Within r2SCAN, Zr4VGa3 (I4/mcm) is found to have an electrons per atom (filled shells, Zr 4d) of 3.0, a band centre from the Fermi level (filled shells, Zr 4d) of -1.58 eV, an electrons per atom (filled shells, V 3d) of 3.8, a band centre from the Fermi level (filled shells, V 3d) of -1.18 eV, an electrons per atom (filled shells, Ga 4s) of 1.1 and a band centre from the Fermi level (filled shells, Ga 4s) of -6.55 eV.

Within HSE06, a Ta dopant on a La site in a-La–Si–O (18.2 at.% La, 18.2 at.% Si and 63.6 at.% O) (averaged over sites) (remark: this method missed its lab check; a learned potential made the glass) is found to have a vertical level above valence band (charge +2 to +1) of 5.31 eV, a vertical level below conduction band (charge +2 to +1) of 0.52 eV, a vertical level above valence band (charge +1 to +2) of 2.35 eV, a vertical level below conduction band (charge +1 to +2) of 3.48 eV, a vertical level above valence band (charge 0 to +1) of 2.49 eV and a vertical level below conduction band (charge 0 to +1) of 3.35 eV.

The Mössbauer signal from 119Sn nuclei in SnPdPt2 (P4/mmm) was studied in r2SCAN, where its isomer shift against CaSnO3 or SnO2 (Sn) equals 1.51 mm/s, its quadrupole splitting (Sn) equals 0.02 mm/s, its field gradient Vzz (Sn) equals -0.21 ×10²¹ V/m² and its field gradient's asymmetry (Sn) equals 0.00.

a RbF(100)/tetragonal HfO2(001) junction was studied in r2SCAN+rVV10, where its work of separation equals 0.222 J/m², its shortest distance across equals 2.92 Å and its interface dipole equals -0.344 eV.